r2SCAN + SOC gives NaCl-type BiPr (remark: The undoped crystal's own electrons and holes change the coefficient by 10 μV/K or more up to 10²⁰ per cm³ at 300 K, up to 10²¹ at 600 K and up to 10²¹ at 900 K, and the second set's often at heavier doping and lower temperature too. Those values, of which some even have their sign reversed, hang on the overlap, and on giving electrons and holes the same relaxation time. r2SCAN can close a real gap. In the DFT code and without spin-orbit coupling, HSE06 gives these bands no gap) a undoped Seebeck coefficient with scattering by density of states (300 K) of -7 μV/K, a undoped Seebeck coefficient with scattering by density of states (600 K) of -3 μV/K and a undoped Seebeck coefficient with scattering by density of states (900 K) of 3 μV/K.
r2SCAN + SOC predicts that PtSe4 in P21/c (remark: The undoped crystal's own electrons and holes change the coefficient by 10 μV/K or more up to 10²¹ per cm³ at 300 K, up to 10²¹ at 600 K and up to 10²¹ at 900 K, and the second set's often at heavier doping and lower temperature too. Those values, of which some even have their sign reversed, hang on the overlap, and on giving electrons and holes the same relaxation time. r2SCAN can close a real gap. HSE06 gives these bands no gap) has a undoped Seebeck coefficient with scattering by density of states (300 K) of 16 μV/K, a undoped Seebeck coefficient with scattering by density of states (600 K) of 23 μV/K and a undoped Seebeck coefficient with scattering by density of states (900 K) of 24 μV/K.
HSE06 + SOC predicts that PdAs2 in Pa-3 has a undoped Seebeck coefficient with scattering by density of states (300 K) of 14 μV/K, a undoped Seebeck coefficient with scattering by density of states (600 K) of 10 μV/K and a undoped Seebeck coefficient with scattering by density of states (900 K) of 4 μV/K.
HSE06 + SOC predicts that rock-salt InN in Fm-3m has a undoped Seebeck coefficient with scattering by density of states (600 K) of -672 μV/K and a undoped Seebeck coefficient with scattering by density of states (900 K) of -413 μV/K.